At the HSE06 hybrid DFT level, Pt2RbCsFr2H4 in Amm2, orthorhombic shows a mean bond length at the Rb site for 5-fold coordination of 3.202 Å.